{"compound": "C11H12ClN3S2", "space_group": "P-1", "method": "r²SCAN+rVV10", "elastic constant (C45) [GPa]": 0.6, "elastic constant (C46) [GPa]": -1.2, "elastic constant (C56) [GPa]": -0.3}
{"compound": "Ba2AuHfSe5", "space_group": "Cmc21", "method": "r²SCAN+rVV10", "elastic constant (C11) [GPa]": 97.0, "elastic constant (C12) [GPa]": 29.5, "elastic constant (C13) [GPa]": 36.0, "elastic constant (C22) [GPa]": 43.2, "elastic constant (C23) [GPa]": 37.5, "elastic constant (C33) [GPa]": 64.9}
{"compound": "α-Cu(IO3)2", "method": "r²SCAN and HSE06", "elastic constant (C44) [GPa]": 31.4, "elastic constant (C55) [GPa]": 30.4, "elastic constant (C66) [GPa]": 18.8, "elastic constant (C15) [GPa]": 14.2, "elastic constant (C25) [GPa]": 1.3, "elastic constant (C35) [GPa]": 7.4}
{"compound": "Hf4AlC2O", "space_group": "P-6m2", "method": "r2SCAN meta-GGA", "elastic constant (C11) [GPa]": 359, "elastic constant (C12) [GPa]": 73.1, "elastic constant (C13) [GPa]": 93.7, "elastic constant (C33) [GPa]": 324, "elastic constant (C44) [GPa]": 96.5}
{"compound": "Ba2TaNb4O9", "space_group": "P4/mmm", "method": "r2SCAN meta-GGA", "elastic constant (C11) [GPa]": 427, "elastic constant (C12) [GPa]": 96.4, "elastic constant (C13) [GPa]": 101, "elastic constant (C33) [GPa]": 310, "elastic constant (C44) [GPa]": 99.5, "elastic constant (C66) [GPa]": 111}
{"compound": "RbSb2F7", "space_group": "P21/c", "method": "r²SCAN+rVV10", "elastic constant (C11) [GPa]": 33.5, "elastic constant (C12) [GPa]": 26.3, "elastic constant (C13) [GPa]": 12.0, "elastic constant (C22) [GPa]": 55.1, "elastic constant (C23) [GPa]": 18.0, "elastic constant (C33) [GPa]": 36.7}
{"compound": "Rb2Nb3Cl9", "space_group": "C2/m", "method": "r²SCAN+rVV10", "elastic constant (C46) [GPa]": -0.2}
{"compound": "MnBO3", "space_group": "C2/c", "method": "r²SCAN+U", "elastic constant (C44) [GPa]": 84.9, "elastic constant (C55) [GPa]": 52.9, "elastic constant (C66) [GPa]": 64.6, "elastic constant (C15) [GPa]": 15.1, "elastic constant (C25) [GPa]": 28.6, "elastic constant (C35) [GPa]": 28.1}
{"compound": "Zr2Ta", "space_group": "C2/m", "method": "r2SCAN meta-GGA", "elastic constant (C11) [GPa]": 146, "elastic constant (C12) [GPa]": 72.3, "elastic constant (C13) [GPa]": 75.0, "elastic constant (C22) [GPa]": 160, "elastic constant (C23) [GPa]": 92.8, "elastic constant (C33) [GPa]": 170}
{"compound": "TiPTe", "space_group": "Immm", "method": "r2SCAN meta-GGA", "elastic constant (C11) [GPa]": 167, "elastic constant (C12) [GPa]": 31.8, "elastic constant (C13) [GPa]": 66.5, "elastic constant (C22) [GPa]": 105, "elastic constant (C23) [GPa]": 39.8, "elastic constant (C33) [GPa]": 154}
{"compound": "Sc6CoZn5", "space_group": "Cmmm", "method": "r2SCAN meta-GGA", "elastic constant (C44) [GPa]": 74.5, "elastic constant (C55) [GPa]": 73.8, "elastic constant (C66) [GPa]": 30.8}
{"compound": "Zn2RhF8", "space_group": "C2/m", "method": "r2SCAN meta-GGA", "elastic constant (C46) [GPa]": -4.7}
{"compound": "ZrMnAl", "space_group": "Imma", "method": "r2SCAN meta-GGA", "elastic constant (C44) [GPa]": 90.2, "elastic constant (C55) [GPa]": 85.6, "elastic constant (C66) [GPa]": 83.3}
{"compound": "C18H12F4I2N2", "space_group": "P-1", "method": "r²SCAN+rVV10", "elastic constant (C24) [GPa]": 11.8, "elastic constant (C25) [GPa]": -10.8, "elastic constant (C26) [GPa]": -16.4, "elastic constant (C34) [GPa]": 1.8, "elastic constant (C35) [GPa]": -3.9, "elastic constant (C36) [GPa]": -6.3}
{"compound": "GeVTe6", "space_group": "C2/m", "method": "r²SCAN+rVV10", "elastic constant (C46) [GPa]": -4.2}
{"compound": "Mg2CuGa", "space_group": "P21/m", "method": "r2SCAN meta-GGA", "elastic constant (C46) [GPa]": 8.7}
{"compound": "InB3O6", "space_group": "Ibam", "method": "r2SCAN meta-GGA", "elastic constant (C11) [GPa]": 200, "elastic constant (C12) [GPa]": 92.1, "elastic constant (C13) [GPa]": 97.0, "elastic constant (C22) [GPa]": 340, "elastic constant (C23) [GPa]": 139, "elastic constant (C33) [GPa]": 321}
{"compound": "C12H10Cd2N16", "space_group": "P-1", "method": "r²SCAN+rVV10", "elastic constant (C24) [GPa]": -3.1, "elastic constant (C25) [GPa]": -1.0, "elastic constant (C26) [GPa]": 0.8, "elastic constant (C34) [GPa]": 1.6, "elastic constant (C35) [GPa]": -5.3, "elastic constant (C36) [GPa]": 0.6}
{"compound": "Ca8In2Ga", "space_group": "C2/m", "method": "r2SCAN meta-GGA", "elastic constant (C44) [GPa]": 27.6, "elastic constant (C55) [GPa]": 13.6, "elastic constant (C66) [GPa]": 24.2, "elastic constant (C15) [GPa]": -6.2, "elastic constant (C25) [GPa]": 1.4, "elastic constant (C35) [GPa]": 1.5}
{"compound": "BaAgCrSe3", "space_group": "P21/m", "method": "r2SCAN meta-GGA", "elastic constant (C44) [GPa]": 29.4, "elastic constant (C55) [GPa]": 21.2, "elastic constant (C66) [GPa]": 38.1, "elastic constant (C15) [GPa]": -6.2, "elastic constant (C25) [GPa]": -3.2, "elastic constant (C35) [GPa]": 8.8}
{"compound": "telluropalladinite (Pd9Te4)", "method": "r2SCAN meta-GGA", "elastic constant (C46) [GPa]": -5.0}
{"compound": "La2IrB10", "space_group": "Pbam", "method": "r2SCAN meta-GGA", "elastic constant (C44) [GPa]": 122, "elastic constant (C55) [GPa]": 121, "elastic constant (C66) [GPa]": 208}
{"compound": "Mg3Rh2Ag", "space_group": "Cmmm", "method": "r2SCAN meta-GGA", "elastic constant (C11) [GPa]": 190, "elastic constant (C12) [GPa]": 56.4, "elastic constant (C13) [GPa]": 76.1, "elastic constant (C22) [GPa]": 190, "elastic constant (C23) [GPa]": 79.9, "elastic constant (C33) [GPa]": 166}
{"compound": "SrHfF6", "space_group": "P21/c", "method": "r2SCAN meta-GGA", "elastic constant (C11) [GPa]": 61.1, "elastic constant (C12) [GPa]": 52.8, "elastic constant (C13) [GPa]": 29.4, "elastic constant (C22) [GPa]": 64.7, "elastic constant (C23) [GPa]": 32.7, "elastic constant (C33) [GPa]": 123}
{"compound": "Péligot's salt (KCrO3Cl)", "method": "r2SCAN meta-GGA", "elastic constant (C46) [GPa]": 3.1}
{"compound": "Zr2GeSi", "space_group": "P21/m", "method": "r2SCAN meta-GGA", "elastic constant (C44) [GPa]": 137, "elastic constant (C55) [GPa]": 85.6, "elastic constant (C66) [GPa]": 74.8, "elastic constant (C15) [GPa]": -28.0, "elastic constant (C25) [GPa]": 17.5, "elastic constant (C35) [GPa]": -4.2}
{"compound": "C15H12ClNO2", "space_group": "C2", "method": "r²SCAN+rVV10", "elastic constant (C11) [GPa]": 20.8, "elastic constant (C12) [GPa]": 8.4, "elastic constant (C13) [GPa]": 7.8, "elastic constant (C22) [GPa]": 12.0, "elastic constant (C23) [GPa]": 9.2, "elastic constant (C33) [GPa]": 30.6}
{"compound": "Ni2Si(P2O7)2", "space_group": "C2/c", "method": "r²SCAN+U", "elastic constant (C44) [GPa]": 44.3, "elastic constant (C55) [GPa]": 66.3, "elastic constant (C66) [GPa]": 60.4, "elastic constant (C15) [GPa]": -25.1, "elastic constant (C25) [GPa]": -11.3, "elastic constant (C35) [GPa]": -8.2}
{"compound": "Ca6Mg5Ga", "space_group": "Immm", "method": "r2SCAN meta-GGA", "elastic constant (C44) [GPa]": 31.5, "elastic constant (C55) [GPa]": 8.0, "elastic constant (C66) [GPa]": 30.7}
{"compound": "AuF4", "space_group": "Fdd2", "method": "r2SCAN meta-GGA", "elastic constant (C44) [GPa]": 9.1, "elastic constant (C55) [GPa]": 5.0, "elastic constant (C66) [GPa]": 32.3}
{"compound": "Ba3SeF3", "space_group": "R-3", "method": "r²SCAN+rVV10", "elastic constant (C11) [GPa]": 67.5, "elastic constant (C12) [GPa]": 27.2, "elastic constant (C13) [GPa]": 28.0, "elastic constant (C33) [GPa]": 71.5, "elastic constant (C44) [GPa]": 23.0, "elastic constant (C14) [GPa]": 0.1}
{"compound": "Tl4SnS4", "space_group": "P21/c", "method": "r²SCAN+rVV10", "elastic constant (C44) [GPa]": 10.9, "elastic constant (C55) [GPa]": 11.5, "elastic constant (C66) [GPa]": 10.8, "elastic constant (C15) [GPa]": 2.9, "elastic constant (C25) [GPa]": 1.5, "elastic constant (C35) [GPa]": 4.0}